Calculated properties

Crystal; Space group; Theory; Result
Se3Ta; P21/m; r²SCAN+rVV10; "interband ε_2 at 0.5 eV 10; interband ε_2 at 0.75 eV 4.6; interband ε_2 at 1 eV 6.6; interband ε_2 at 1.25 eV 5.6; interband ε_2 at 1.5 eV 7.3; interband ε_2 at 2 eV 5.3"
Al5CoNi4; P4/mmm; r²SCAN; "interband ε_2 at 3 eV 12; interband ε_2 at 5 eV 9.5"
TaRu2Au; P4/mmm; r²SCAN; "interband ε_2 at 3 eV 31; interband ε_2 at 5 eV 11"
Ca3InZn2; P4/mmm; r²SCAN; "interband ε_2 at 3 eV 6.3; interband ε_2 at 5 eV 4.2"
B2Bi2Rh6Sn3; P-62m; r²SCAN; "interband ε_2 at 3 eV 15; interband ε_2 at 5 eV 9.7"
Ag2Au2InMgSc2; P-4m2; r²SCAN; "interband ε_2 at 3 eV 11; interband ε_2 at 5 eV 8.8"
CoInLa2Y; P4/mmm; r²SCAN; "interband ε_2 at 3 eV 12; interband ε_2 at 5 eV 7.5"
TiRuIrPt; Pmmm; r²SCAN; "interband ε_2 at 3 eV 34; interband ε_2 at 5 eV 7.9"
Li2Sb; P-62c; r²SCAN; "interband ε_2 at 0.5 eV 4.9; interband ε_2 at 0.75 eV 15; interband ε_2 at 1 eV 7.4; interband ε_2 at 1.25 eV 14; interband ε_2 at 1.5 eV 16; interband ε_2 at 2 eV 5.1"
P2Pd7Sb; I4/mmm; r²SCAN; "interband ε_2 at 0.5 eV 47; interband ε_2 at 0.75 eV 68; interband ε_2 at 1 eV 43; interband ε_2 at 1.25 eV 21; interband ε_2 at 1.5 eV 18; interband ε_2 at 2 eV 14"
Ga3La2Rh4Sn; P-4m2; r²SCAN; "interband ε_2 at 0.5 eV 50; interband ε_2 at 0.75 eV 48; interband ε_2 at 1 eV 53; interband ε_2 at 1.25 eV 34; interband ε_2 at 1.5 eV 20; interband ε_2 at 2 eV 18"
Ca2Ga2Mg2Sr; R-3m; r²SCAN; "interband ε_2 at 3 eV 10; interband ε_2 at 5 eV 3.2"
Ca2Cu3P4Zn; P-4m2; r²SCAN; "interband ε_2 at 3 eV 14; interband ε_2 at 5 eV 9.4"
Fe3Ni4; Immm; r²SCAN; "interband ε_2 at 3 eV 16; interband ε_2 at 5 eV 5.0"
Ni7Zr2; C2/m; r²SCAN; "interband ε_2 at 0.5 eV 92; interband ε_2 at 0.75 eV 66; interband ε_2 at 1 eV 49; interband ε_2 at 1.25 eV 41; interband ε_2 at 1.5 eV 34; interband ε_2 at 2 eV 24"
ScZr2NiCu2Al3; Amm2; r²SCAN; "interband ε_2 at 3 eV 13; interband ε_2 at 5 eV 8.9"
ZrCd; P4/nmm; r²SCAN; "interband ε_2 at 0.5 eV 42; interband ε_2 at 0.75 eV 41; interband ε_2 at 1 eV 37; interband ε_2 at 1.25 eV 29; interband ε_2 at 1.5 eV 26; interband ε_2 at 2 eV 24"
TaIrZn2; Pmmn; r²SCAN; "interband ε_2 at 3 eV 15; interband ε_2 at 5 eV 14"
Bi3In2Sn2; Cmmm; r²SCAN+rVV10; "interband ε_2 at 3 eV 6.3; interband ε_2 at 5 eV 3.0"
Co5Ti4W; P4/mmm; r²SCAN; "interband ε_2 at 0.5 eV 58; interband ε_2 at 0.75 eV 26; interband ε_2 at 1 eV 18; interband ε_2 at 1.25 eV 18; interband ε_2 at 1.5 eV 15; interband ε_2 at 2 eV 20"
AgRh4Sb3Sr2; P-4m2; r²SCAN; "interband ε_2 at 3 eV 8.8; interband ε_2 at 5 eV 5.3"
Bi2Cs2Gd2S; I4/mmm; r²SCAN+rVV10; "interband ε_2 at 3 eV 6.9; interband ε_2 at 5 eV 6.5"
Cu2GePdS4; I-42m; r²SCAN; "interband ε_2 at 0.5 eV 41; interband ε_2 at 0.75 eV 19; interband ε_2 at 1 eV 12; interband ε_2 at 1.25 eV 6.0; interband ε_2 at 1.5 eV 6.1; interband ε_2 at 2 eV 2.8"
Co5Fe3; Im-3m; r²SCAN; "interband ε_2 at 3 eV 19; interband ε_2 at 5 eV 4.6"
AsBa2Pd3; Pmm2; r²SCAN; "interband ε_2 at 0.5 eV 34; interband ε_2 at 0.75 eV 19; interband ε_2 at 1 eV 23; interband ε_2 at 1.25 eV 15; interband ε_2 at 1.5 eV 11; interband ε_2 at 2 eV 11"
Ir3Lu2Si5; Ibam; r²SCAN; "interband ε_2 at 0.5 eV 75; interband ε_2 at 0.75 eV 41; interband ε_2 at 1 eV 26; interband ε_2 at 1.25 eV 18; interband ε_2 at 1.5 eV 19; interband ε_2 at 2 eV 13"
Ge3Ru2Tb3; Cmcm; r²SCAN; "interband ε_2 at 0.5 eV 18; interband ε_2 at 0.75 eV 28; interband ε_2 at 1 eV 32; interband ε_2 at 1.25 eV 26; interband ε_2 at 1.5 eV 22; interband ε_2 at 2 eV 14"
AlAu2GeLa; P4/nmm; r²SCAN; "interband ε_2 at 3 eV 11; interband ε_2 at 5 eV 8.5"
Cu2Ga3Mg3; Cmcm; r²SCAN; "interband ε_2 at 3 eV 14; interband ε_2 at 5 eV 3.4"
YAlGe; P-6m2; r²SCAN; "interband ε_2 at 3 eV 14; interband ε_2 at 5 eV 9.0"
Zr6RhPt; R-3; r²SCAN; "interband ε_2 at 3 eV 12; interband ε_2 at 5 eV 9.0"
CuPY; P-6m2; r²SCAN; "interband ε_2 at 0.5 eV 0.00; interband ε_2 at 0.75 eV 0.00; interband ε_2 at 1 eV 0.05; interband ε_2 at 1.25 eV 0.76; interband ε_2 at 1.5 eV 4.1; interband ε_2 at 2 eV 17"